Simulation summary

Crystal	Symmetry	System	Method	Remark	Result
Ca2 Mg1 S3	No. 164	-	PBEsol+D3(BJ)	doubtful: it includes the strain energy of another functional's geometry	energy of formation -2.1 eV/atom
Pd2 Sr1 Zn1	No. 12	neutral palladium-site vacancy (VPd), periodic cell with 36 atoms	r²SCAN+SOC	-	density of states within about 0.4 eV of the Fermi level 0.338 states/eV per atom
Ag1 K1 S2	No. 15	-	r²SCAN+rVV10	-	mean electron mass 0.64 m_e
Bi1 Sc1 Te3	No. 160	2D slab, number of layers: 1	HSE06+D3	-	cleavage energy 0.3 J/m2
orthorhombic Ca2Si	Pnma	Ni on Ca's site, site 4c at 0.15 0.25 0.58	r²SCAN with HSE06 band edges	-	zero phonon line (electron capture at charge 0) 0.38 eV; relaxation energy (electron capture at charge 0) 0.16 eV; mean phonon energy (electron capture at charge 0) 23 meV; lower bound on the Huang Rhys factor (electron capture at charge 0) 6.7; classical barrier to nonradiative capture (electron capture at charge 0) 0.08 eV; emission peak if radiative (electron capture at charge 0) 0.23 eV
Ce1 Cu1 N1 Te1	No. 129	-	r2SCAN	-	quadrupole coupling size (N) 0.298 MHz; highest NQR line (N) 0.223 MHz; field gradient Vzz (Te) 6.17 ×10²¹ V/m²; field gradient's asymmetry (Te) 0.00
ScMgZr2C	P4/mmm	-	r2SCAN	-	unscreened plasma energy of free electrons 3.09 eV; least unscreened plasma energy over polarisations 2.86 eV; lowest plasmon 15.26 eV; sunlight absorbed by an opaque piece 52 %; daylight through a 10 nm film 26 %; width of hyperbolic range 0.00 eV
Au2 O7 Se2	No. 32	-	GW (G0W0 from r²SCAN)	-	calculated least direct gap 3.09 eV; quasiparticle weight at valence top 0.71; quasiparticle weight at conduction bottom 0.76; calculated band gap with spin-orbit coupling 3.12 eV; calculated least direct gap with spin-orbit coupling 3.13 eV
NiSi2	Fm-3m	+2% biaxial strain in the (001) plane	r²SCAN+rVV10	-	resistivity times mean free path, ρλ (in the basal plane) 13.15 10⁻¹⁶ Ω m²; resistivity times mean free path, ρλ (along c) 15.35 10⁻¹⁶ Ω m²; energy relative to the unstrained cell 5.412 meV/atom; mean in-plane stress, positive in tension 3.189 GPa
Al7 In1 La7 O24 Sb1	No. 1	-	r²SCANh	-	volume 11 Å³/atom
Ca1 Cr1 O4	No. 141	chromium-site vacancy (VCr)	HSE06	-	transition level above valence band (+2/+1) 0.28 eV; transition level below conduction band (+2/+1) 3.41 eV; transition level above valence band (+1/0) 2.60 eV; transition level below conduction band (+1/0) 1.09 eV
Sc2PdAuGa4	Amm2	-	MACE-MPA-0 (machine-learned potential)	-	energy of formation -0.7 eV/atom